DFT results

Sc11Pd4Au9 [Cmmm, no. 65] was studied in r2SCAN meta-GGA, where its average partial charge on scandium by Bader partitioning equals 1.64 e, its average partial charge on palladium by Bader partitioning equals -1.21 e and its average partial charge on gold by Bader partitioning equals -1.46 e.